Simulation summary

Compound & Symmetry & Method & Result \\
\hline
CaMgSn & Pnma, #62 & PBEsol & unit cell volume 315.3 Å³; number of formula units Z 4 \\
K2LiGdH6 & Fm-3m, #225 & r2SCAN & conventional cell volume 636.4 Å³; number of atoms in the cell 40; volume per atom 15.91 Å³ \\
Ga3BP3Sb & Amm2, #38 & MACE-MPA-0 (machine-learned potential) & unit-cell volume 323.1 Å³; number of formula units Z 2 \\
Fe6Al2C & P4/mmm, #123 & MACE-MPA-0 (machine-learned potential) & volume of the unit cell 98.89 Å³; number of formula units Z 1 \\
ThAsS & P4/nmm & PBE & cell volume 135.2 Å³; number of formula units Z 2 \\
tetragonal YC2 & - & PBE & unit cell volume 83.67 Å³; number of atoms in the cell 6 \\
WMoS4 & P-6m2, #187 & PBE+rVV10L & unit-cell volume 109.6 Å³; number of atoms in the cell 6; volume per atom 18.26 Å³ \\
ScAl6GaN8 & P3m1, #156 & HSE06 & unit cell volume 175.5 Å³; number of atoms in the cell 16 \\
CaSn2 & Cmcm, #63 & HISS & conventional cell volume 330.5 Å³; number of atoms in the cell 12; volume per atom 27.55 Å³ \\
ZrBe13 & Fm-3c, #226 & r2SCAN & cell volume (112 atoms) 997.9 Å³; volume per atom 8.910 Å³ \\
RbK3Cl4 & Im-3m, #229 & r²SCAN+rVV10 & volume of the conventional unit cell 431.0 Å³; number of formula units Z 2 \\
Ge5Si3 & P3m1, #156 & PET-OMat-S (machine-learned potential) & cell volume V (8 atoms) 179.2 Å³ \\
Pd3Al2 & I4/mmm & r2SCAN & volume of the conventional unit cell (10 atoms) 143.0 Å³ \\
ScOs2As & Fm-3m & r²SCAN+rVV10 & unit-cell volume 236.2 Å³; number of formula units Z 4 \\
UAs2 & P4/nmm & MACE-MPA-0 (machine-learned potential) & volume of the unit cell 127.2 Å³; number of formula units Z 2 \\
In2PAs & Pmn21 & PBE & volume of the conventional unit cell (8 atoms) 222.5 Å³ \\
Mg4ZnCdS6 & C2/m, #12 & HSE06 & cell volume V 427.9 Å³; number of formula units Z 2; volume per atom 17.83 Å³ \\
Zr3GeO8 & Pmmm, #47 & PBEsol & cell volume (12 atoms) 144.1 Å³; volume per atom 12.01 Å³ \\
Zr2Nb3GaSn3 & P6_3/mcm, #193 & PBE & unit cell volume 358.2 Å³; number of formula units Z 2 \\
rock-salt CoO & Fm-3m, #225 & HSE06 & volume of the conventional unit cell 76.80 Å³; number of atoms in the cell 8 \\
Hf5Mo & Cmmm & PBEsol & unit cell volume (12 atoms) 245.0 Å³ \\
CoF2 & P42/mnm & r2SCAN & conventional cell volume (Z = 2) 69.19 Å³ \\
ZnAl2S4 & Fd-3m, #227 & PBEsol & unit cell volume (56 atoms) 992.8 Å³; volume per atom 17.73 Å³ \\
Ru2FeBi & Fm-3m, #225 & SevenNet-l3i5 (machine-learned potential) & cell volume V 255.9 Å³; number of formula units Z 4; volume per atom 16.00 Å³ \\